Calculated properties

crystal & symmetry & case & method & remark & result \\
\hline
NaZnBe2F8 & C2/m & - & r²SCAN & - & formation energy -2.85 eV/atom \\
LaRh5P2 & Immm & - & r²SCAN & - & resistivity times mean free path along worst axis 20.9 ×10⁻¹⁶ Ω m² \\
Ir2PtZn8 & Cmmm & - & r²SCAN & - & resistivity times mean free path along worst axis 20.5 ×10⁻¹⁶ Ω m² \\
YAs3S6 & P21/m & - & r2SCAN+rVV10 & - & volume 22.4 Å³/atom \\
Ga2TiO4Se & C2 & - & r2SCAN+U+rVV10 & - & calculated band gap 0.95 eV \\
Bi2NiTeO8 & Cmmm & - & r2SCAN+U & has imaginary modes; may be too low, without LO-TO splitting & highest phonon frequency 683 cm-1 \\
NH4Au(SCN)2 & C2/c & - & r2SCAN+rVV10 & - & electron mass (along c) 0.41 m_e; electron mass (along b) 3.4 m_e; electron mass (normal to the bc plane) 17 m_e \\
MnBPO & Pmc21 & - & r²SCAN & - & quadrupole coupling size (B) 0.369 MHz; highest NQR line (B) 0.187 MHz; field gradient Vzz (P) -3.37 ×10²¹ V/m²; field gradient's asymmetry (P) 0.78; field gradient Vzz (O) 9.10 ×10²¹ V/m²; field gradient's asymmetry (O) 0.91 \\
Ba2Mn2P2N & C2/m & - & r²SCAN & - & elastic constant (C46) 4.0 GPa \\
In2AlGaS4 & C2 & - & HSE06 & - & calculated band gap 1.63 eV \\
Ba2AuP & R3m & Si_{P}, site fraction 1/7 & r²SCAN & - & lattice constant a 4.685 Å; lattice constant c 23.46 Å; mean distance from the doped site to its 6 nearest neighbours 3.216 Å; change in volume per atom 0.799 % \\
Cs2NaC6N9 & P63/m & - & r²SCAN & - & elastic constant (C11) 23.5 GPa; elastic constant (C12) 7.8 GPa; elastic constant (C13) 11.2 GPa; elastic constant (C33) 48.2 GPa; elastic constant (C44) 3.4 GPa \\
CeEuAgTe3 & Cmcm & - & r2SCAN+rVV10 & - & site moments (Ce) 1.06 μB; site moments (Eu) 6.91 μB \\
Ir2NiO6(001) & P42/mnm & t_film = 18.5 Å & LDA & - & work function 6.15 eV \\
Cr2Rh5Ge & Pbam & - & r²SCAN & - & net magnetic moment 0.54 μB/atom \\
FePtSnO6 & P42nm & - & r2SCAN+U & - & net magnetic moment 0.00 μB/atom \\